First-principles data

Q: What does DFT-LDA give for Zr3N2 in R-3m (at 1.5 GPa) (remark: doubtful: the average over energy may be far from the value at the Fermi level itself, and can even change the other way)?
A: The DOS near EF (about ±0.2 eV) is 0.528 states/eV per atom.

Task: estimate the hybrid DFT (HSE06) result for tetragonal Hf5Se4 in I4/m (lattice fixed to that of Hf5Te4).
Answer: DOS near EF (about ±0.2 eV) 0.444 states/eV per atom

Task: estimate the DFT-LDA result for Al2RuGa3 in R-3m (on the lattice of Mg2RuGa3).
Answer: DOS near EF (about ±0.2 eV) 0.533 states/eV per atom

Task: estimate the DFT (PBEsol) result for Zr2CrZn in P4/mmm.
Answer: DOS near EF (about ±0.2 eV) 1.062 states/eV per atom, Fermi velocity averaged over the Fermi surface 2.948 10⁵ m/s, modulus of rigidity (Hill average) 32.83 GPa, Young's modulus (Voigt–Reuss–Hill average) 90.72 GPa, elastic constant C11 200.1 GPa and elastic constant C12 104.0 GPa

Task: estimate the hybrid DFT (HSE06) result for orthorhombic La2Ru2Al(100) in Immm (8.0 Å thick film).
Answer: DOS near EF (about ±0.2 eV) 0.409 states/eV per atom

Q: What does AM05 give for SrMg4Sc in F-43m (+1.6% uniaxial strain along [110])?
A: The DOS near EF (about ±0.2 eV) is 0.894 states/eV per atom, the ΔE vs. the undeformed cell is 1.131 meV per atom and the uniaxial tensile stress (negative in compression) is 0.835 GPa.

Q: What does hybrid DFT (HSE06) give for orthorhombic HgSnS in Cmcm (1.5 GPa)?
A: The DOS near EF (about ±0.2 eV) is 0.077 states/eV per atom.

Task: estimate the DFT (PBEsol) result for orthorhombic La2CuSi in Pmm2.
Answer: DOS near EF (about ±0.2 eV) 0.768 states/eV per atom, Fermi velocity averaged over the Fermi surface 2.496 10⁵ m/s, unscreened plasma energy averaged over polarisation directions 2.698 eV and bulk resistivity × MFP, directional mean 19.97 10⁻¹⁶ Ω m²

Q: What does DFT (PBEsol) give for trigonal PbSi4C4Sn in P3m1 (lattice fixed to that of GeSi4C4Sn)?
A: The DOS near EF (about ±0.2 eV) is 0.357 states/eV per atom.

Q: What does DFT (r2SCAN) give for AgBi2Sb in P2/m (on the lattice of AgSn2Sb)?
A: The DOS near EF (about ±0.2 eV) is 0.434 states/eV per atom and the Fermi velocity averaged over the Fermi surface is 8.623 10⁵ m/s.

Task: estimate the vdW-DF-cx result for tetragonal MgZr in P4/nmm.
Answer: DOS near EF (about ±0.2 eV) 0.655 states/eV per atom and Fermi velocity averaged over the Fermi surface 4.233 10⁵ m/s

Task: estimate the PBEsol+SOC result for orthorhombic ordered YP0.25Sb0.75 in Cmmm.
Answer: DOS near EF (about ±0.2 eV) 0.157 states/eV per atom

Task: estimate the DFT (r2SCAN) result for BaPt2As in I-42d (remark: doubtful).
Answer: DOS near EF (about ±0.2 eV) 0.276 states/eV per atom

Q: What does DFT (PBEsol) give for orthorhombic V4CuNi3 in Fmm2 (-0.75% isotropic strain within the (001) plane)?
A: The DOS near EF (about ±0.2 eV) is 1.100 states/eV per atom, the ΔE vs. the undeformed cell is 1.616 meV per atom and the avg. in-plane stress (+ = tension) is -2.909 GPa.

Q: What does hybrid DFT (HSE06) give for tetragonal SrHfAu2 in P4/mmm (lattice fixed to that of SrHfPd2)?
A: The DOS near EF (about ±0.2 eV) is 0.522 states/eV per atom.

Task: estimate the WC result for orthorhombic CuAl in Pmmm (lattice fixed to that of PtAl).
Answer: DOS near EF (about ±0.2 eV) 0.380 states/eV per atom